Simulation summary

At the AM05 level, CrNi5Cu2 (I4/mmm) shows a density of states within about 0.2 eV of the Fermi energy of 1.181 states/eV per atom, a DOS spin polarization near EF of 31.17 % and a maximum site-projected spin moment of 1.376 Bohr magnetons.
According to DFT (LDA), Ta2W2Nb (I4mm) has a density of states within about 0.2 eV of the Fermi energy of 0.858 states/eV per atom.
At the MS1 level, HfGaAl (P-6m2) shows a density of states within about 0.2 eV of the Fermi energy of 0.440 states/eV per atom and a mean Fermi velocity ⟨vF⟩ of 6.178 10⁵ m/s.
According to DFT-PBEsol, TiVGe2 (Pmm2) ((100) plane strained biaxially by +3%) has a density of states within about 0.2 eV of the Fermi energy of 0.647 states/eV per atom, a mean Fermi velocity ⟨vF⟩ of 4.014 10⁵ m/s, a strain energy Es of 18.62 meV atom⁻¹ and a mean in-plane stress σ∥ (positive = tensile) of 7.327 GPa.
At the r2SCAN+rVV10 level, ReNiPdSe6 (P312) shows a density of states within about 0.2 eV of the Fermi energy of 0.778 states/eV per atom.
According to rVV10, 3R-niobium(IV) selenide has a density of states within about 0.2 eV of the Fermi energy of 0.995 states/eV per atom and a mean Fermi velocity ⟨vF⟩ of 2.235 10⁵ m/s.
At the DFT-HSE06 level, In4SSe (C2/m) (-1% biaxial strain in the (001) plane) shows a density of states within about 0.2 eV of the Fermi energy of 0.261 states/eV per atom, a strain energy Es of 0.569 meV atom⁻¹ and a mean in-plane stress σ∥ (positive = tensile) of -0.360 GPa.
According to MS1, Co4Ni4N (I4/mmm) (+3.6% uniaxial deformation along [001], cell otherwise fixed) has a density of states within about 0.2 eV of the Fermi energy of 0.608 states/eV per atom, a DOS spin polarization near EF of -53.17 % and a maximum site-projected spin moment of 1.735 Bohr magnetons.
According to DFT-r2SCAN, SrMg2InGe (I4mm) has a density of states within about 0.2 eV of the Fermi energy of 0.242 states/eV per atom.
According to DFT-HSE06, the NiAs-type titanium(II) selenide(11-20) surface (P63/mmc) (thickness t = 6.7 Å) has a density of states within about 0.2 eV of the Fermi energy of 0.397 states/eV per atom.
According to DFT-PBEsol, BaRhSi3 (I4mm) has a density of states within about 0.2 eV of the Fermi energy of 0.367 states/eV per atom, a polycrystalline shear modulus in the Voigt-Reuss-Hill approximation of 54.15 GPa, a VRH Young's modulus of 138.0 GPa, a C11 of 162.2 GPa, a C12 of 68.32 GPa and a C13 of 72.15 GPa.
According to DFT (LDA), Pt6SiGe3 (C2/m) (+1.6% uniaxial strain along [100], other dimensions held) has a density of states within about 0.2 eV of the Fermi energy of 0.386 states/eV per atom.
According to SOGGA11, Cu4MnTe3Se (Cm) has a density of states within about 0.2 eV of the Fermi energy of 0.385 states/eV per atom, a DOS spin polarization near EF of 54.79 % and a maximum site-projected spin moment of 3.320 Bohr magnetons.
According to TASK, Ce4PdPtN4 (Cmmm) has a density of states within about 0.2 eV of the Fermi energy of 1.220 states/eV per atom.
At the DFT-HSE06 level, InAl3N3As (P3m1) shows a density of states within about 0.2 eV of the Fermi energy of 0.058 states/eV per atom.
At the DFT-r2SCAN level, NbW5 (C2/m) shows a density of states within about 0.2 eV of the Fermi energy of 0.375 states/eV per atom, a polycrystalline shear modulus in the Voigt-Reuss-Hill approximation of 139.0 GPa, a VRH Young's modulus of 360.0 GPa, a ν (Hill average) of 0.295, an aggregate compressional wave velocity VP of 5.257 km/s and a transverse wave speed cT in a polycrystalline solid of 2.835 km/s.